DFT results

rock salt GdAs by r2SCAN+rVV10 -> CIE L* 67, CIE 1976 a* coordinate 0.00, color parameter b* 2, C* (CIELAB color) 2
CaPt3O4 in Pm-3n, #223 by DFT (r2SCAN) -> CIE L* 67, CIE 1976 a* coordinate 0.00, color parameter b* 10, C* (CIELAB color) 10